K2TeO3 (P-3), O vacancy, in the growth that favours it most by r2SCAN with HSE06 band edges => formation energy with Fermi level at valence band top (charge +2) -2.54 eV, formation energy with Fermi level at valence band top (charge +1) -0.83 eV, formation energy with Fermi level at valence band top (charge 0) 1.15 eV, formation energy with Fermi level at valence band top (charge -1) 5.57 eV
B2Os2Sm (Fddd, #70) by r²SCAN => states at the Fermi level 0.31 per eV per atom